First-principles data

At the r2SCAN meta-GGA level, aluminum nitride (Al2N) (space group Pmn21, No. 31) shows a unit cell volume (78 atoms) of 977.3 Å³.
According to vdW-DF3-opt2, Ba4Cu3Ge20 (space group Pm-3n) has a unit cell volume (Z = 2) of 1228 Å³ and a volume per atom of 22.74 Å³.
According to MACE-MPA-0 (machine-learned potential), intermetallic NiAu2Sn4 (space group C2/m, No. 12) has a unit cell volume (Z = 2) of 316.6 Å³.
According to Hartree-Fock+SOC, Mg2HfO4 (space group C2/m) has a unit cell volume (Z = 2) of 180.2 Å³.
According to r2SCAN meta-GGA, GeS2-II has a unit cell volume (Z = 4) of 289.8 Å³.
According to MS-PBEl, Pt2P3N (space group P21) has a unit cell volume of 168.8 Å³ and a number of formula units Z of 2.
At the r2SCAN meta-GGA level, Ru3 Sn1 Ta2 Ti1 W3 (space group P4/nmm, No. 129) shows a unit cell volume (Z = 2) of 316.8 Å³.
At the r2SCAN meta-GGA level, calcium tin sulfide (Ca4SnS5) (space group I4, No. 79) shows a unit cell volume (Z = 2) of 471.6 Å³ and a volume per atom of 23.58 Å³.
At the DFT (PBEsol) level, hafnium zirconium nitride (HfZr3N4) (space group Pm-3m, No. 221) shows a unit cell volume of 93.47 Å³ and a number of formula units Z of 1.
At the r2SCAN meta-GGA level, Mn3Co4Si (space group Im-3m) shows a unit cell volume of 179.2 Å³ and a number of atoms in the cell of 16.
According to r2SCAN meta-GGA, intermetallic Hf4Zr3Ti (space group Pmm2, No. 25) has a unit cell volume of 175.3 Å³, a number of formula units Z of 1 and a volume per atom of 21.91 Å³.
At the HSE06 hybrid DFT level, As5 B1 In4 (space group I-4, No. 82) shows a unit cell volume (20 atoms) of 491.7 Å³ and a volume per atom of 24.59 Å³.
At the r2SCAN meta-GGA level, intermetallic Ni8Ir (space group I4/mmm, No. 139) shows a unit cell volume of 198.7 Å³, a number of formula units Z of 2 and a volume per atom of 11.04 Å³.
At the DFT (PBE) level, intermetallic Sm2Ru15Co2 (space group R-3m, No. 166) shows a unit cell volume (hexagonal axes, 57 atoms) of 894.9 Å³.
At the DFT (PBEsol) level, molybdenum chromium nitride (Mo5CrN6) (space group C2/m, No. 12) shows a unit cell volume of 231.9 Å³ and a number of atoms in the cell of 24.
According to r2SCAN meta-GGA, Ag1 O4 Te1 (space group C2/c, No. 15) has a unit cell volume (24 atoms) of 311.8 Å³.
According to r2SCAN meta-GGA, FeRuO4 (space group P21/c) has a unit cell volume of 124.2 Å³ and a number of atoms in the cell of 12.
According to SevenNet-l3i5 (machine-learned potential), Al1 B4 N5 (space group I-4, No. 82) has a unit cell volume of 135.8 Å³ and a number of atoms in the cell of 20.
At the DFT (PBEsol) level, OsMnO4 (space group Cmmm) shows a unit cell volume (Z = 2) of 118.1 Å³.
At the r2SCAN meta-GGA level, ScNb2O6 (space group P42/mnm) shows a unit cell volume (18 atoms) of 214.0 Å³.
According to r2SCAN meta-GGA, Hg3 Mg2 S6 Se4 Zn5 (space group C2, No. 5) has a unit cell volume of 928.9 Å³ and a number of formula units Z of 2.
According to r2SCAN meta-GGA, BiInO3 (space group R3c) has a unit cell volume (hexagonal axes) of 435.0 Å³ and a number of formula units Z of 6.
At the r2SCAN+rVV10 level, strontium cadmium sulfide (Sr2CdS3) (space group P2/m, No. 10) shows a unit cell volume of 319.6 Å³, a number of atoms in the cell of 12 and a volume per atom of 26.63 Å³.
At the r2SCAN meta-GGA level, C1 N2 Na1 Ta2 (space group P-3m1, No. 164) shows a unit cell volume (6 atoms) of 69.84 Å³.
At the r2SCAN meta-GGA level, ordered Ba0.25Sr0.5Ca0.25Te (space group P2/m, No. 10) shows a unit cell volume (8 atoms) of 305.1 Å³.
According to PET-OMat-S (machine-learned potential), ordered Ga0.75Al0.25Sb0.5As0.5 (space group Pmm2, No. 25) has a unit cell volume (16 atoms) of 429.2 Å³ and a volume per atom of 26.82 Å³.
At the MACE-MPA-0 (machine-learned potential) level, strontium hafnium iridium oxide (Sr2HfIrO6) (space group C2/m, No. 12) shows a unit cell volume (20 atoms) of 265.7 Å³ and a volume per atom of 13.29 Å³.
At the DFT (PBEsol) level, intermetallic HfZrTiIn (space group Pmmm, No. 47) shows a unit cell volume (Z = 1) of 79.49 Å³ and a volume per atom of 19.87 Å³.
At the r2SCAN meta-GGA level, AlF3 (space group Pm-3m) shows a unit cell volume (4 atoms) of 46.48 Å³.
At the r2SCAN+rVV10 level, C8H14ClN3O4 (space group P-1, No. 2) shows a unit cell volume (Z = 2) of 543.6 Å³.
According to DFT-LDA, Ge2 Sb1 Sc1 Se5 (space group P3m1, No. 156) has a unit cell volume of 203.2 Å³ and a number of formula units Z of 1.
At the DFT (PBEsol) level, scandium titanium aluminum carbide (Sc2TiAlC) (space group P4/mmm, No. 123) shows a unit cell volume (Z = 1) of 82.42 Å³.